DFT results

compound, space group, method, vibrational entropy S_vib at T = 50 K [J/(mol K)], vibrational entropy S_vib at T = 100 K [J/(mol K)], vibrational entropy S_vib at T = 200 K [J/(mol K)], vibrational entropy S_vib at T = 298 K [J/(mol K)], vibrational entropy S_vib at T = 600 K [J/(mol K)], vibrational entropy S_vib at T = 1000 K [J/(mol K)]
FHoSe, Pnma, r²SCAN, 12.3, 36.6, 75.0, 101.7, 151.5, 189.3
Ba2Mn2Sb2O, P63/mmc, r2SCAN+rVV10, 37.1, 103.6, 200.2, 263.9, 382.2, 470.4